| formula | symmetry | functional | result |
|---|---|---|---|
| intermetallic Ca<sub>2</sub>Ag<sub>4</sub>Zn<sub>3</sub>Al | P-4m2, #115 | r2SCAN | conventional cell volume 202.5 Å³; number of atoms in the cell 10 |
| NiO | R-3m | SevenNet-0 (machine-learned potential) | unit-cell volume (hexagonal axes) 56.47 Å³; number of atoms in the cell 6 |
| titanium gold carbide Ti<sub>2</sub>Au<sub>2</sub>C | R-3m, #166 | r2SCAN | unit cell volume (hexagonal axes) 220.3 Å³; number of formula units Z 3; volume per atom 14.69 Å³ |
| Cs<sub>2</sub>SiCl<sub>3</sub>F<sub>3</sub> | Fmm2, #42 | PBEsol | cell volume (36 atoms) 924.9 Å³ |
| K4HgAs2 | R-3m | r2SCAN+rVV10 | conventional cell volume (hexagonal axes) 780.8 Å³; number of formula units Z 3; volume per atom 37.18 Å³ |
| RuIrSe4 | Pnma | r2SCAN | volume of the conventional unit cell 917.3 Å³; number of formula units Z 8; volume per atom 19.11 Å³ |
| Cu2Sb-type MnAlGe | P4/nmm | r2SCAN | cell volume V (Z = 2) 88.98 Å³ |
| CeFe₅P₃ | Cmcm, #63 | PBE | volume of the conventional unit cell 476.6 Å³; number of atoms in the cell 36 |
| zirconium zinc nitride Zr<sub>2</sub>ZnN | Cmcm, #63 | r2SCAN | cell volume (16 atoms) 249.7 Å³ |
| Y<sub>6</sub>C<sub>2</sub>Se<sub>2</sub>S | C2/m, #12 | r2SCAN | unit cell volume (Z = 2) 486.0 Å³ |
| calcium aluminum oxide Ca<sub>3</sub>AlO | Pm-3m, #221 | AM05 | unit cell volume (5 atoms) 110.7 Å³ |
| V<sub>2</sub>Br<sub>5</sub>Cl | Fdd2, #43 | r2SCAN+U+rVV10 | unit cell volume 1722 Å³; number of formula units Z 8 |
| TiRu3Al6 | Amm2 | PET-MAD-S 1.6 (machine-learned potential) | volume of the unit cell 282.6 Å³; number of formula units Z 2 |
| BaSrBiTaO<sub>6</sub> | Cm, #8 | LDA | unit-cell volume 295.1 Å³; number of formula units Z 2; volume per atom 14.75 Å³ |
| cubic potassium calcium trifluoride | - | PBE | conventional cell volume 90.01 Å³; number of atoms in the cell 5; volume per atom 18.00 Å³ |
| Mo4S3TeSe4 | Pm | rev-vdW-DF2 | volume of the conventional unit cell (12 atoms) 241.8 Å³; volume per atom 20.15 Å³ |
| gamma-indium(II) selenide | R3m, #160 | r2SCAN+D3(BJ) | cell volume (hexagonal axes, Z = 6) 354.7 Å³; volume per atom 29.56 Å³ |
| MgGa<sub>2</sub>SiN<sub>4</sub> | I-42m, #121 | r2SCAN+rVV10 | volume of the conventional unit cell 174.4 Å³; number of atoms in the cell 16 |
| intermetallic PtCo<sub>3</sub>Rh<sub>2</sub>Al<sub>6</sub> | Amm2, #38 | PET-OMat-S (machine-learned potential) | cell volume (24 atoms) 308.4 Å³ |
| Mn<sub>2</sub>GeO<sub>5</sub> | C2/c, #15 | r2SCAN | unit cell volume 382.1 Å³; number of formula units Z 4; volume per atom 11.94 Å³ |
| MgAl<sub>2</sub>Si<sub>2</sub>C<sub>4</sub> | P-3m1, #164 | r2SCAN | volume of the conventional unit cell 97.47 Å³; number of formula units Z 1 |
| Nb2In | I4/mmm | PBEsol | unit-cell volume 113.1 Å³; number of atoms in the cell 6 |
| titanium tantalum carbide TiTa<sub>3</sub>C | Pm, #6 | r2SCAN | cell volume V 307.6 Å³; number of atoms in the cell 20 |
| titanium tantalum carbide TiTaC | R3m, #160 | PBEsol | conventional cell volume (hexagonal axes) 119.2 Å³; number of atoms in the cell 9 |
| GeSnSiN<sub>4</sub> | I2<sub>1</sub>2<sub>1</sub>2<sub>1</sub>, #24 | SevenNet-l3i5 (machine-learned potential) | unit cell volume (28 atoms) 341.4 Å³; volume per atom 12.19 Å³ |
| cesium rubidium calcium hydride CsRbCaH<sub>4</sub> | I4mm, #107 | PET-OMAD-S (machine-learned potential) | conventional cell volume (14 atoms) 300.2 Å³ |
| intermetallic TaNb<sub>2</sub>W<sub>4</sub>Cr | R-3m, #166 | MACE-MPA-0 (machine-learned potential) | unit-cell volume (hexagonal axes) 392.6 Å³; number of formula units Z 3 |
| ordered CdSe<sub>0.75</sub>S<sub>0.25</sub> | P-43m, #215 | PBEsol | cell volume V 216.9 Å³; number of atoms in the cell 8; volume per atom 27.11 Å³ |
| TaWB2 | R-3m | PBE | unit cell volume (hexagonal axes) 139.5 Å³; number of formula units Z 3 |
| lithium iridium sodium oxide LiIr<sub>2</sub>NaO<sub>6</sub> | R3, #146 | MACE-MPA-0 (machine-learned potential) | volume of the conventional unit cell (hexagonal axes) 319.8 Å³; number of formula units Z 3 |
| intermetallic MoCo<sub>3</sub> | Pmmn, #59 | PET-OMat-S (machine-learned potential) | cell volume (Z = 2) 92.39 Å³; volume per atom 11.55 Å³ |
| intermetallic Au<sub>2</sub>Cd<sub>3</sub> | R-3m, #166 | LDA | unit-cell volume (hexagonal axes, 15 atoms) 272.7 Å³ |